Simulation summary

crystal	symmetry	method	result
dirubidium pentafluoroaluminate	P4/mmm	DFT (r2SCAN)	centre of the filled Rb p states -6.85 eV
RbNaSiF6	F-43m	DFT (r2SCAN)	centre of the filled Rb p states -6.32 eV; height of the F p band's lower edge above the Rb p band's upper edge 0.84 eV